PET-MAD-S 1.6 (machine-learned potential) predicts that B2 CaCd (Pm-3m) has a unit cell volume of 55.36 Å³ and a number of formula units Z of 1.
r2SCAN predicts that Hf2NbRe3 (Ama2) has a volume of the conventional unit cell of 426.0 Å³, a number of atoms in the cell of 24 and a volume per atom of 17.75 Å³.
PBEsol gives cubic germanium telluride (Fm-3m) a unit-cell volume of 204.6 Å³, a number of formula units Z of 4 and a volume per atom of 25.58 Å³.
PBEsol gives FeCo8 (I4/mmm) a cell volume V of 189.3 Å³, a number of formula units Z of 2 and a volume per atom of 10.51 Å³.
r2SCAN gives Ag4AlLa5 (P4/mmm) a cell volume (10 atoms) of 277.0 Å³ and a volume per atom of 27.70 Å³.
r2SCAN gives CdHf2 (I4/mmm) a unit cell volume of 129.8 Å³, a number of formula units Z of 2 and a volume per atom of 21.64 Å³.
LDA gives LuO8ScTa2 (P2) a unit cell volume of 138.6 Å³ and a number of formula units Z of 1.
PBEsol gives RbSiH2 (C2) a unit cell volume of 369.9 Å³, a number of atoms in the cell of 16 and a volume per atom of 23.12 Å³.
Tersoff (force field) predicts that C2Si (P3m1) has a unit cell volume of 55.13 Å³, a number of atoms in the cell of 6 and a volume per atom of 9.189 Å³.
r2SCAN gives O3RaZr (Pm-3m) a cell volume of 76.50 Å³ and a number of formula units Z of 1.
rev-vdW-DF2 predicts that InGaAlTe3 (Cm) has a unit cell volume of 780.1 Å³ and a number of atoms in the cell of 24.
rVV10 predicts that AgH4C2N3Se2 (P21/c) has a unit cell volume of 663.8 Å³ and a number of formula units Z of 4.
PET-OMat-S (machine-learned potential) predicts that CNNb2 (P3m1) has a cell volume of 55.91 Å³ and a number of atoms in the cell of 4.
r2SCAN gives Zr2V3Cr (R-3m) a volume of the unit cell (hexagonal axes) of 289.8 Å³ and a number of atoms in the cell of 18.
r2SCAN+rVV10 gives BaGa2Se4 (Fddd) a unit cell volume (224 atoms) of 6409 Å³.
MACE-MPA-0 (machine-learned potential) gives Ge2Si5Sn (Cm) a unit-cell volume of 384.7 Å³ and a number of formula units Z of 2.
revTPSS gives SrZn2N2 (P-3m1) a unit-cell volume (5 atoms) of 67.31 Å³.
r2SCAN predicts that Ge2SnTeZr2 (Cmcm) has a volume of the conventional unit cell of 516.0 Å³, a number of atoms in the cell of 24 and a volume per atom of 21.50 Å³.
r2SCAN+rVV10 gives Cs2RbSeTe3V (Pmn21) a conventional cell volume of 1298 Å³, a number of formula units Z of 4 and a volume per atom of 40.55 Å³.
r2SCAN gives CdHgGe2P3As (P1) a unit cell volume (8 atoms) of 184.9 Å³ and a volume per atom of 23.11 Å³.
LDA predicts that SbAlSe3 (R3m) has a volume of the conventional unit cell (hexagonal axes, Z = 3) of 344.1 Å³.
HISS gives LiNaO (F-43m) a cell volume (Z = 4) of 133.7 Å³.
r2SCAN+U predicts that F8KPu2 (C2/m) has a unit cell volume (22 atoms) of 332.6 Å³.
r2SCAN gives Nd3Ni3Sb4 (I-43d) a volume of the conventional unit cell (40 atoms) of 894.4 Å³ and a volume per atom of 22.36 Å³.